Calculated properties

Ti4SnO10 (space group P-1) by r2SCAN => energy above hull 30 meV/atom, cohesive energy 6.36 eV/atom, density 4.83 g/cm³, formation energy with spin-orbit coupling -3.003 eV/atom
K3Al2(PO4)3 (space group Pna2_1) by r2SCAN => energy above hull 0.0 meV/atom, cohesive energy 5.42 eV/atom, density 2.44 g/cm³
C9H10EuNO12 (space group P-1) by r2SCAN+rVV10 => energy above hull 112 meV/atom, cohesive energy 5.08 eV/atom, density 2.43 g/cm³
Pb2IF3 (space group Cmcm) by r2SCAN => energy above hull 40 meV/atom, cohesive energy 3.67 eV/atom, density 6.72 g/cm³, formation energy with spin-orbit coupling -1.966 eV/atom
PuI3 (space group Cmcm) by r2SCAN+rVV10 => energy above hull 0.0 meV/atom, cohesive energy 3.44 eV/atom, density 6.93 g/cm³, formation energy with spin-orbit coupling -1.382 eV/atom; vs experiment: density = 6.92 g/cm³, formation enthalpy = -130 kcal/mol (298 K)
C13H10IN3O7 (space group P-1) by r2SCAN+rVV10 => energy above hull 399 meV/atom, cohesive energy 4.93 eV/atom, density 2.03 g/cm³, formation energy with spin-orbit coupling -0.239 eV/atom
AgPbBiSe3 (space group P2_1/m) by r2SCAN+rVV10 => energy above hull 43 meV/atom, cohesive energy 3.22 eV/atom, density 7.94 g/cm³, formation energy with spin-orbit coupling -0.318 eV/atom
Rb3SrCd2Cl9 (space group P-3m1) by r2SCAN+rVV10 => energy above hull 50 meV/atom, cohesive energy 3.33 eV/atom, density 3.27 g/cm³
Ag2ZrF6 (space group P2_1/c) by r2SCAN => energy above hull 80 meV/atom, cohesive energy 4.57 eV/atom, density 4.59 g/cm³
Ba2ZnTeO6 (space group Fm-3m) by r2SCAN => energy above hull 0.0 meV/atom, cohesive energy 4.69 eV/atom, density 6.92 g/cm³, formation energy with spin-orbit coupling -2.201 eV/atom
CsAg2F6 (space group R-3) by r2SCAN => energy above hull 9 meV/atom, cohesive energy 3.02 eV/atom, density 4.75 g/cm³
Li2AgScF6 (space group R3) by r2SCAN => energy above hull 38 meV/atom, cohesive energy 4.71 eV/atom, density 3.95 g/cm³
Ca2UMoO6 (space group R3) by r2SCAN+U => energy above hull 23 meV/atom, density 6.15 g/cm³
K4Tl3MnO8 (space group C2/m) by r2SCAN => energy above hull 109 meV/atom, cohesive energy 3.55 eV/atom, density 6.59 g/cm³, formation energy with spin-orbit coupling -1.309 eV/atom
LiCe2Br8 (space group C2/m) by r2SCAN+rVV10 => energy above hull 27 meV/atom, cohesive energy 3.90 eV/atom, density 4.80 g/cm³
ordered Sr0.5Ca0.5Se (space group P4/mmm) by r2SCAN+rVV10 => energy above hull 28 meV/atom, cohesive energy 4.72 eV/atom, density 4.20 g/cm³
U2TaS6 (space group P2_1/c) by r2SCAN => energy above hull 21 meV/atom, cohesive energy 5.66 eV/atom, density 7.18 g/cm³, formation energy with spin-orbit coupling -1.582 eV/atom
C18H20O8P2Pb (space group C2) by r2SCAN+rVV10 => energy above hull 160 meV/atom, cohesive energy 4.95 eV/atom, density 2.22 g/cm³, formation energy with spin-orbit coupling -0.488 eV/atom
Li2MnFe(BO3)2 (space group Cc) by r2SCAN+U => energy above hull 2 meV/atom, density 3.39 g/cm³
Rb2Mg3GeAs4 (space group C222) by r2SCAN+rVV10 => energy above hull 10 meV/atom, cohesive energy 3.01 eV/atom, density 3.81 g/cm³
Cs3AuH4 (space group Imm2) by r2SCAN+rVV10 => energy above hull 55 meV/atom, cohesive energy 2.19 eV/atom, density 5.25 g/cm³, formation energy with spin-orbit coupling -0.261 eV/atom